Ni$_{12}$Ga$_{3}$As (space group #123) by r²SCAN => net magnetic moment per f.u. 0.00 Bohr magnetons
ZnPTeO$_{5}$F (space group #4) by r2SCAN+D4 => net magnetic moment per f.u. 0.00 Bohr magnetons